Simulation summary

When KTaO3 (space group Pm-3m) (-4.5% strain along the [001] axis, no transverse cell relaxation) is calculated with DFT-r2SCAN, the average nearest-neighbor distance ⟨dNN⟩ is 2.115 Å, the shortest O–neighbor distance in the first coordination shell is 1.908 Å and the maximum distance from O to its first-shell neighbors is 1.998 Å.
We ran DFT-r2SCAN on AlB2N2P (space group P3m1) ((0001) biaxial strain, ε∥ = +1.5%, ε⊥ = 0) and found that its average nearest-neighbor distance ⟨dNN⟩ is 1.662 Å, its shortest N–neighbor distance in the first coordination shell is 1.521 Å and its maximum distance from N to its first-shell neighbors is 1.575 Å.